crystal	symmetry	method	remark	result	measured
TlCuSe₂	I4̄2d, No. 122	r²SCAN	-	E above hull 0.0 meV atom⁻¹; cohesive energy 3.06 eV per atom; DOS at the Fermi level 0.03 per eV per atom; bare Sommerfeld coefficient 0.24 mJ/(mol K²); mass per unit volume 6.88 g/cm³; SOC-corrected formation energy -0.296 eV per atom	density = 7.11 g/cm³ (chalcopyrite, low-temperature form), formation enthalpy = -97.2 kJ/mol (298 K, EMF)
AgAuF	P3m1, No. 156	r²SCAN	-	E above hull 76 meV atom⁻¹; cohesive energy 3.09 eV per atom; DOS at the Fermi level 0.12 per eV per atom; bare Sommerfeld coefficient 0.84 mJ/(mol K²); mass per unit volume 11.99 g/cm³; SOC-corrected formation energy -0.685 eV per atom	-
amorphous Sn72W18Si10 oxide	-	r2SCAN+rVV10	a learned potential made the glass	vibrational entropy at 300 K 2.35 k_B per atom; vibrational zero-point energy 73.9 meV atom⁻¹	-
RbPtUSe₃	Cmcm, No. 63	r2SCAN+rVV10	-	E above hull 34 meV atom⁻¹; cohesive energy 4.74 eV per atom; DOS at the Fermi level 0.43 per eV per atom; bare Sommerfeld coefficient 6.06 mJ/(mol K²); mass per unit volume 7.84 g/cm³; SOC-corrected formation energy -1.224 eV per atom	-